Calculations on C₆H₁₂ClCuNO₅ (space group Cc, No. 9) with r2SCAN+rVV10 shifted to the HSE06 gap yield a nb(589 nm) of 1.64, an index of refraction for a-polarized light (589 nm) of 1.65 and a refractive index along c* at a wavelength of 589 nm of 1.69. Calculations on MgCr2F12 (space group P-1) with r2SCAN+U+rVV10 shifted to the HSE06 gap yield a n (λ = 589 nm, E at 50° to c) of 1.80, a n (λ = 589 nm, E at 41° to c) of 1.82 and a refractive index at 589 nm for light polarized at 28° to a of 1.87. With r2SCAN+rVV10 shifted to the HSE06 gap, we obtain for Rb2MgPo2 (space group Ibam) an index of refraction for a-polarized light (589 nm) of 2.39, a nb(589 nm) of 2.39 and a c-axis refractive index at 589 nm of 2.46. Calculations on TbDyI₆ (space group C2, No. 5) with r2SCAN+rVV10 shifted to the HSE06 gap yield a refractive index along c* at a wavelength of 589 nm of 2.15, an index of refraction for a-polarized light (589 nm) of 2.20 and a nb(589 nm) of 2.20.